Simulation summary

Crystal; Symmetry; Theory; Remark; Result
3R-indium monoselenide; -; PBE+D3(BJ); -; unit cell volume (hexagonal axes, Z = 6) 350.3 Å³
tetragonal LaTa8N; P4/nmm; r²SCAN; -; "unit cell volume 379.4 Å³; number of formula units Z 2"
monoclinic Cu5ScS4; Pm; r²SCAN; -; unit cell volume (10 atoms) 160.5 Å³
orthorhombic CuTaS3; Pnma; GGA-PBEsol; -; "unit cell volume 381.5 Å³; number of atoms in the cell 20"
monoclinic SnCdSeTe; Pm; r2SCAN+rVV10; -; "unit cell volume 220.7 Å³; number of formula units Z 2"
FeNi4Al3; Cmmm; GGA-PBEsol; not the ground state; unit cell volume (16 atoms) 184.4 Å³
LiMn2GeO6; P1; r2SCAN+U; -; "unit cell volume (Z = 1) 95.20 Å³; volume per atom 9.520 Å³"
LiPd2Sn2; P4/nmm; GGA-PBEsol; -; "unit cell volume (Z = 2) 210.8 Å³; volume per atom 21.08 Å³"
cubic Cs2TaNbS6; Fm-3m; RPBE; -; "unit cell volume 995.9 Å³; number of formula units Z 4"
monoclinic InPaO4; P2/c; r2SCAN+rVV10; -; "unit cell volume 152.0 Å³; number of atoms in the cell 12"
Cs2CdSe2O6; R-3m; MACE-MPA-0 (machine-learned potential); -; unit cell volume (hexagonal axes, 33 atoms) 655.0 Å³
CaLu2Rh2GeSi2; Cmc21; r²SCAN; -; "unit cell volume 599.4 Å³; number of atoms in the cell 32; volume per atom 18.73 Å³"
rhombohedral V4Pt; R-3m; GGA-PBEsol; -; "unit cell volume (hexagonal axes) 198.2 Å³; number of formula units Z 3"
rhombohedral ScZn3P3; R3m; r2SCAN+rVV10; -; unit cell volume (hexagonal axes, Z = 3) 377.8 Å³
cubic titanium; Fm-3m; TPSS; -; "unit cell volume (4 atoms) 67.43 Å³; volume per atom 16.86 Å³"
monoclinic BaPbHgO2Br2; Cm; MACE-MPA-0+D3(BJ) (machine-learned potential); -; unit cell volume (14 atoms) 353.3 Å³
tetragonal Pt5SnSb; P4/mmm; SevenNet-l3i5 (machine-learned potential); -; "unit cell volume 127.1 Å³; number of formula units Z 1; volume per atom 18.16 Å³"
D019 MoIr3; -; HSE; -; "unit cell volume 113.1 Å³; number of formula units Z 2"
Ruddlesden–Popper Sr3V2O7; I4/mmm; GGA-PBE; -; unit cell volume (24 atoms) 301.4 Å³
KScSSe; R3m; SevenNet-l3i5 (machine-learned potential); -; unit cell volume (hexagonal axes, Z = 3) 296.4 Å³
tetragonal Cr2Ni9Ga; P4/mmm; r²SCAN; -; unit cell volume (Z = 1) 131.9 Å³
trigonal Rb3ZnNi2F9; P-3m1; r2SCAN+U; -; "unit cell volume 204.8 Å³; number of atoms in the cell 15"
trigonal CdHg2Te3; P3m1; GGA-PBEsol; -; unit cell volume (Z = 1) 206.9 Å³
monoclinic Mg2IrGe2; C2/m; r²SCAN; -; "unit cell volume 358.4 Å³; number of atoms in the cell 20"
LiCa2IBr2ClF; P-1; r2SCAN+rVV10; -; "unit cell volume 487.8 Å³; number of formula units Z 2"
trigonal SnSi5C6; P3m1; MACE-MPA-0 (machine-learned potential); -; unit cell volume (12 atoms) 137.0 Å³
tetragonal Ag4Al; I4/m; MACE-MPA-0 (machine-learned potential); -; unit cell volume (10 atoms) 173.5 Å³
monoclinic Mg2TaN3; C2/m; GGA-PBEsol; -; unit cell volume (Z = 4) 248.1 Å³
cubic Cs2AgScF6; Fm-3m; r²SCAN; -; "unit cell volume 721.6 Å³; number of atoms in the cell 40"
fcc antimony; -; SevenNet-l3i5 (machine-learned potential); -; unit cell volume (4 atoms) 109.6 Å³
tetragonal Ti2FeIr2CuGa2; P-4m2; BEEF-vdW; -; "unit cell volume 113.2 Å³; number of formula units Z 1"
orthorhombic Zr2O; Pnnm; N12; -; "unit cell volume 93.06 Å³; number of formula units Z 2"